Calculated properties

Within r2SCAN with HSE06 band edges, Si on Ga's site in BaGa(BO3)F2 (space group P63/m) (in the growth that favours it most) is found to have a formation energy (charge +1, Fermi level at VBM) of -3.69 eV, a formation energy (charge 0, Fermi level at VBM) of 2.48 eV and a formation energy (charge -1, Fermi level at VBM) of 8.82 eV. Within r2SCAN+rVV10 with HSE06 band edges, K_Ba in orthorhombic Ba2YGaTe5 (space group Cmc2_1) (4a position (0, 0.13, 0.36), optimal growth conditions for forming this defect) (remark: further charges may be stable) is found to have a formation energy (charge +1, Fermi level at VBM) of 1.09 eV, a formation energy (charge 0, Fermi level at VBM) of 0.90 eV and a formation energy (charge -1, Fermi level at VBM) of 1.09 eV. Va_Po in triclinic RbSb2Po4 (space group P-1) (Wyckoff position 2i (0.38, 0.62, 0.1), at the chemical potential limit that most favours the defect) was studied in r2SCAN+rVV10 with HSE06 band edges (remark: further charges may be stable; From another starting structure this defect rearranged the whole cell, so a lower form exists, its energies are upper limits, and its levels may be wrong), where its formation energy (charge 0, Fermi level at VBM) equals 0.68 eV and its formation energy (charge -2, Fermi level at VBM) equals 1.79 eV. Zr_Er in monoclinic ErMoO4F (space group P2_1/c) (in the growth limit that most favours this defect) was studied in r2SCAN with HSE06 band edges (remark: further charges may be stable), where its formation energy (charge +1, Fermi level at VBM) equals -3.01 eV and its formation energy (charge 0, Fermi level at VBM) equals 0.77 eV. Ag on K's site in beta-K2CO3 (space group C2/c) (site 4e at 0 0.33 0.25, in the growth that favours it most) was studied in r2SCAN with HSE06 band edges, where its formation energy (charge +1, Fermi level at VBM) equals -1.12 eV, its formation energy (charge 0, Fermi level at VBM) equals 0.49 eV, its formation energy (charge -1, Fermi level at VBM) equals 4.81 eV and its formation energy (charge -2, Fermi level at VBM) equals 8.89 eV. Within r2SCAN with HSE06 band edges, Va_Bi in monoclinic Bi3In5S12 (space group C2/m) (Wyckoff position 4i (0.45, 0, 0.29), at the chemical potential limit that most favours the defect) (remark: further charges may be stable) is found to have a formation energy (charge +1, Fermi level at VBM) of 0.43 eV, a formation energy (charge 0, Fermi level at VBM) of 1.67 eV, a formation energy (charge -1, Fermi level at VBM) of 2.28 eV and a formation energy (charge -3, Fermi level at VBM) of 4.14 eV. Within r2SCAN+rVV10 with HSE06 band edges, F on S's site in ZrS2 (space group R-3m) (site 6c at 0 0 0.21, in the growth that favours it most) is found to have a formation energy (charge +1, Fermi level at VBM) of -0.61 eV and a formation energy (charge 0, Fermi level at VBM) of 1.01 eV. Li_Mg in kesterite copper magnesium tin selenide (in the growth limit that most favours this defect) was studied in r2SCAN with HSE06 band edges, where its formation energy (charge 0, Fermi level at VBM) equals 0.73 eV and its formation energy (charge -1, Fermi level at VBM) equals 0.78 eV. Va_O in alpha-zinc metaphosphate (8f (0.15, 0.49, 0.46), growth conditions giving the lowest defect formation energy) was studied in r2SCAN with HSE06 band edges (remark: further charges may be stable), where its formation energy (charge +2, Fermi level at VBM) equals -4.40 eV, its formation energy (charge 0, Fermi level at VBM) equals 1.67 eV, its formation energy (charge -1, Fermi level at VBM) equals 7.16 eV and its formation energy (charge -2, Fermi level at VBM) equals 12.96 eV. Ga on Ti's site in brookite TiO2 (space group Pbca) (in the growth that favours it most) was studied in r2SCAN with HSE06 band edges, where its formation energy (charge +2, Fermi level at VBM) equals 0.30 eV and its formation energy (charge -1, Fermi level at VBM) equals 2.63 eV. Within r2SCAN with HSE06 band edges, Li_Cd in monoclinic Ca9CdO10 (space group C2/m) (in the growth limit that most favours this defect) (remark: further charges may be stable) is found to have a formation energy (charge +1, Fermi level at VBM) of 2.28 eV, a formation energy (charge 0, Fermi level at VBM) of 1.65 eV and a formation energy (charge -1, Fermi level at VBM) of 2.56 eV. Within r2SCAN with HSE06 band edges, Mn_Na in orthorhombic KNaS (space group Pnma) (in the growth limit that most favours this defect) (remark: further charges may be stable) is found to have a formation energy (charge +2, Fermi level at VBM) of -1.86 eV, a formation energy (charge +1, Fermi level at VBM) of -1.87 eV and a formation energy (charge 0, Fermi level at VBM) of 1.71 eV. Bi_i in monoclinic Bi10O12(SeO4)3 (space group C2) (at the chemical potentials of the host's decomposition phases) was studied in r2SCAN with HSE06 band edges, where its formation energy (charge +3, Fermi level at VBM) equals -1.99 eV and its formation energy (charge +1, Fermi level at VBM) equals 1.16 eV. Va_Bi in tetradymite-type Bi2TeSe2 (in the growth limit that most favours this defect) was studied in r2SCAN+rVV10 with HSE06 band edges (remark: further charges may be stable), where its formation energy (charge +1, Fermi level at VBM) equals 0.97 eV, its formation energy (charge 0, Fermi level at VBM) equals 2.04 eV, its formation energy (charge -1, Fermi level at VBM) equals 2.04 eV and its formation energy (charge -3, Fermi level at VBM) equals 2.54 eV. S_O in triclinic C20H14N2O2 (space group P-1) (2i, frac. coords. 0.41 0.47 0.73, atomic μ fixed by the host's decomposition phases) was studied in r2SCAN+rVV10 with HSE06 band edges, where its formation energy (charge 0, Fermi level at VBM) equals 0.49 eV. Cl_O in triclinic Bi3SbO7 (space group P-1) (Wyckoff position 2i (0.47, 0.38, 0.18), at the chemical potential limit that most favours the defect) was studied in r2SCAN with HSE06 band edges, where its formation energy (charge +1, Fermi level at VBM) equals 0.08 eV and its formation energy (charge -1, Fermi level at VBM) equals 5.21 eV. Within r2SCAN with HSE06 band edges, Va_N in cubic Mg4P6N12S (space group I-43m) (in the growth limit that most favours this defect) is found to have a formation energy (charge -3, Fermi level at VBM) of 19.30 eV. Br_Se in orthorhombic Ta2Pd3Se8 (space group Pbam) (lattice site 4h, frac. coords 0.07 0.38 0.5, in the growth limit where the defect forms most readily) was studied in r2SCAN with HSE06 band edges, where its formation energy (charge +1, Fermi level at VBM) equals -0.12 eV, its formation energy (charge 0, Fermi level at VBM) equals 0.72 eV and its formation energy (charge -1, Fermi level at VBM) equals 2.23 eV. H_i in monoclinic lithium peroxide (space group C2/m) (at the chemical potentials of the host's decomposition phases) was studied in r2SCAN with HSE06 band edges (remark: further charges may be stable), where its formation energy (charge +1, Fermi level at VBM) equals 1.00 eV, its formation energy (charge 0, Fermi level at VBM) equals 0.89 eV and its formation energy (charge -1, Fermi level at VBM) equals 3.10 eV. Va_La in monoclinic SrLaMgTaO6 (space group Pc) (in the growth limit that most favours this defect) was studied in r2SCAN with HSE06 band edges, where its formation energy (charge +3, Fermi level at VBM) equals 2.78 eV, its formation energy (charge +2, Fermi level at VBM) equals 3.03 eV, its formation energy (charge +1, Fermi level at VBM) equals 3.93 eV, its formation energy (charge 0, Fermi level at VBM) equals 5.51 eV, its formation energy (charge -1, Fermi level at VBM) equals 6.53 eV and its formation energy (charge -2, Fermi level at VBM) equals 7.33 eV. Within r2SCAN with HSE06 band edges, H_i in tetragonal Zn3BeS4 (space group I-42m) (in the growth limit that most favours this defect) is found to have a formation energy (charge +1, Fermi level at VBM) of 0.41 eV, a formation energy (charge 0, Fermi level at VBM) of 3.12 eV and a formation energy (charge -1, Fermi level at VBM) of 4.69 eV. In on Cd's site in MgCd4Te5 (space group I-4m2) (site 4e at 0 0 0.2, in the growth that favours it most) was studied in r2SCAN+rVV10 with HSE06 band edges (remark: further charges may be stable), where its formation energy (charge +1, Fermi level at VBM) equals -0.90 eV and its formation energy (charge -1, Fermi level at VBM) equals 2.75 eV. Cu_Sr in monoclinic Sr4Cu2O7 (space group P2_1/c) (Wyckoff 4e, x = 0.29, y = 0.22, z = 0.21, equilibrated with the competing phases the compound would decompose into) was studied in r2SCAN with HSE06 band edges, where its formation energy (charge 0, Fermi level at VBM) equals 1.83 eV. Within r2SCAN with HSE06 band edges, P_S in HP2-silicon disulfide (Wyck. 4e, frac. coords 0.41 0.14 0.58, defect's lowest-energy growth limit) is found to have a formation energy (charge +1, Fermi level at VBM) of 0.49 eV, a formation energy (charge 0, Fermi level at VBM) of 1.20 eV and a formation energy (charge -1, Fermi level at VBM) of 3.41 eV. Within r2SCAN with HSE06 band edges, O_i in clinopyroxene zinc metasilicate (space group C2/c) (in the growth limit that most favours this defect) is found to have a formation energy (charge +1, Fermi level at VBM) of 1.94 eV, a formation energy (charge 0, Fermi level at VBM) of 3.14 eV, a formation energy (charge -1, Fermi level at VBM) of 5.60 eV and a formation energy (charge -2, Fermi level at VBM) of 8.60 eV. Er_Al in wurtzite aluminum nitride (in the growth limit that most favours this defect) was studied in r2SCAN with HSE06 band edges, where its formation energy (charge +1, Fermi level at VBM) equals 1.51 eV, its formation energy (charge 0, Fermi level at VBM) equals 1.95 eV and its formation energy (charge -1, Fermi level at VBM) equals 7.93 eV. Er_Sr in orthorhombic Ba3Sr4O7 (space group Immm) (Wyckoff position 4i (0, 0, 0.43), at the chemical potential limit that most favours the defect) was studied in r2SCAN with HSE06 band edges, where its formation energy (charge +1, Fermi level at VBM) equals -2.90 eV and its formation energy (charge 0, Fermi level at VBM) equals 0.95 eV. H_i in tetragonal Zn2SeS (space group P-4m2) (in the growth limit that most favours this defect) was studied in r2SCAN with HSE06 band edges, where its formation energy (charge +1, Fermi level at VBM) equals 0.50 eV and its formation energy (charge -1, Fermi level at VBM) equals 4.10 eV. H_i in triclinic YPSe3S (space group P-1) (in the growth limit that most favours this defect) was studied in r2SCAN+rVV10 with HSE06 band edges (remark: further charges may be stable), where its formation energy (charge +1, Fermi level at VBM) equals 0.10 eV, its formation energy (charge 0, Fermi level at VBM) equals 1.70 eV and its formation energy (charge -1, Fermi level at VBM) equals 3.19 eV. Within r2SCAN with HSE06 band edges, C_Sb in half-Heusler ZrRhSb (in the growth limit that most favours this defect) (remark: further charges may be stable) is found to have a formation energy (charge +2, Fermi level at VBM) of 5.00 eV, a formation energy (charge 0, Fermi level at VBM) of 5.31 eV and a formation energy (charge -1, Fermi level at VBM) of 5.59 eV. Within r2SCAN with HSE06 band edges, Mo_Nb in orthorhombic Nb2Pd3Se8 (space group Pbam) (in the growth limit that most favours this defect) (remark: further charges may be stable) is found to have a formation energy (charge +1, Fermi level at VBM) of -0.21 eV, a formation energy (charge 0, Fermi level at VBM) of 0.55 eV and a formation energy (charge -1, Fermi level at VBM) of 1.85 eV. Va_Sn in orthorhombic tin(II) oxide carbodiimide (space group Pccn) (at the chemical potentials of the host's decomposition phases) was studied in r2SCAN with HSE06 band edges, where its formation energy (charge 0, Fermi level at VBM) equals 2.57 eV, its formation energy (charge -1, Fermi level at VBM) equals 2.59 eV and its formation energy (charge -2, Fermi level at VBM) equals 2.63 eV.